Computed values

formula	space group	method	result
V2RuGa	#216	DFT (r2SCAN)	total spin moment 2.75 μB per formula unit
ScO(OH)	Cmc21	DFT (r2SCAN)	net magnetic moment 0.00 μB per formula unit
LiMgPdSn-type MnFeCoGe	-	DFT (r2SCAN)	magnetic moment 4.0 μB per formula unit
In4SnTe4	I-4	r2SCAN+rVV10	magnetic moment 0.00 μB per formula unit